Computed values

Within HSE06 with spin–orbit coupling, orthorhombic calcium gallium arsenide Ca3GaAs3 [Pnma, No. 62] is found to have a undoped carriers of each sign (600 K) of 3.4e+15 per cm³ and a undoped carriers of each sign (900 K) of 1.6e+17 per cm³.
Within r²SCAN, Nb2W8Mo [C2/m] is found to have a shear modulus of 135 GPa, a Young's modulus of 349 GPa, a Poisson ratio of 0.30, a density of 16.3 g/cm³, a hydrostatic bulk modulus of 286 GPa and a universal anisotropy index of 0.09.